In4RhLa (Cmcm, #63) by DFT-r2SCAN → modulus of rigidity 33.7 GPa, elastic modulus 88.0 GPa, ν 0.31, theoretical density 8.17 g/cm^3, inverse volume compressibility 75.5 GPa, universal anisotropy index A^U 0.58
perovskite KCuF3 (I4/mcm) by DFT-r2SCAN → net magnetization 0.00 Bohr magnetons per atom
ZnPS3/GeSe van der Waals heterostructure by r2SCAN+rVV10 with HSE06 band edges (remark: this method failed a lab check: barrier for holes) → VBO (GeSe − ZnPS3) 1.78 eV
PrPt (Pnma) by DFT-r2SCAN (remark: metallic, and in good metals electrons carry most of the heat) → Pugh's ratio B/G 3.21, longitudinal sound velocity vL 3.50 km s⁻¹, shear wave velocity 1.64 km s⁻¹, average acoustic velocity 1.85 km s⁻¹, Debye temperature TD 189 K, minimum lattice thermal conductivity κ_min 0.45 W/m·K
AuP (Imma, #74) by HSE06 + spin-orbit coupling → Seebeck coefficient S (undoped, DOS scattering, 900 K) -648 μV/K
Rh2NbHf3 (P4/mmm, #123) by DFT-PBEsol → formation energy -0.57 eV/atom
ZrRb2F4Cl2 (C2/m, #12) by DFT-HSE06 → conduction-band effective mass 4.52 m0
zirconium difluoride (P63/mmc, #194) by r2SCAN+D4 → sliding barrier ΔE_slide 2.26 meV/Å², sliding barrier ΔE_slide (larger value if there are two inequivalent gaps) 2.26 meV/Å²
Al5Co2Rh3 (P2/m, #10) by DFT-PBEsol → cell volume per atom 12.4 Å³/atom
Nb38WO40 (P4) by DFT-r2SCAN → theoretical density 7.39 g/cm^3, energy above the lowest-energy combination of other phases 57 meV/atom, atomization energy per atom 6.81 eV/atom, DOS(EF) 0.32 per eV per atom
GdNiAl2 (Cmcm) by DFT-r2SCAN → largest atomic magnetic moment 7.10 Bohr magnetons, μ0M 1.19 T, spin polarization ratio at the Fermi energy (absolute value) 40 %, FM stabilisation energy against the most favourable competing order 5 meV per magnetic atom
sodium tetraiodoaluminate (Pnma, #62) by r2SCAN+rVV10 (remark: without LO-TO splitting) → highest-frequency Γ mode without LO–TO splitting 366 cm^-1
IrSr4O6 (R-3c, #167), (01-12) facet, half a plane of Sr termination above O by DFT-r2SCAN (remark: The ionisation energy lies outside the usual range, so it may be wrong) → tensile surface stress τ averaged over in-plane directions 1.0 N/m
IrYBa3O6 (R-3c, #167), temperature: 600 K by DFT-r2SCAN → κL ∥ a (within one 100 nm grain) 1.9 W/m·K, b-axis lattice thermal conductivity of a single 100 nm grain 1.9 W/m·K, lattice thermal conductivity along the c axis within a single 100 nm grain 3.5 W/m·K
CdHg3S4 (I-42m, #121) by r2SCAN+rVV10 → modulus of rigidity 14 GPa, elastic modulus 38 GPa
Nb3Mn8Al (Cm) by DFT-r2SCAN → average Nb Bader charge 0.65 e, average Mn Bader charge -0.33 e, average Al Bader charge 0.66 e
SmH2I (R-3m, #166) by r2SCAN+rVV10 → valence-band hole effective mass within the ab plane 0.28 m0, hole effective mass along [001] 7.5 m0
Bi8Te9 (R-3m, #166), n-type conduction by HSE06 + spin-orbit coupling → Seebeck coefficient α for a doping density of 1e+18/cm³ at 300 K 32 μV/K, Seebeck coefficient α for a doping density of 1e+19/cm³ at 300 K 26 μV/K, Seebeck coefficient α for a doping density of 1e+20/cm³ at 300 K -60 μV/K, Seebeck coefficient α for a doping density of 1e+21/cm³ at 300 K -32 μV/K
Pt2Ni (I41/amd, #141) by DFT-HSE06 → calculated band gap Eg 0.00 eV
Ga2SrGe2O8 (P21/c, #14), thulium on the strontium site (TmSr), defect formation energy minimized over growth conditions by r2SCAN with HSE06 band edges (remark: further charges may be stable) → formation energy E_f of the defect with charge +1 for a Fermi level at the top of the valence band -1.79 eV
α-copper pyrophosphate by DFT-r2SCAN → specific heat capacity at constant volume cV (T = 298 K) 0.600 kJ/(kg K)
SrGa2Al3 (C2/m) by DFT-r2SCAN → real part of the dielectric function at 633 nm -5.4, imaginary part of the dielectric function at 633 nm 31
HfK2H6 (P-62m, #189), barium on the potassium site (BaK), atomic chemical potentials pinned by the products of host decomposition by r2SCAN with HSE06 band edges (remark: further charges may be stable) → formation energy E_f of the defect with charge +1 for a Fermi level at the top of the valence band -2.90 eV, formation energy E_f of the defect with charge 0 for a Fermi level at the top of the valence band 1.17 eV
PdNi3Co (P21/m, #11) by DFT-r2SCAN → local magnetic moment on Co 2.08 Bohr magnetons, local magnetic moment on Pd 0.24 Bohr magnetons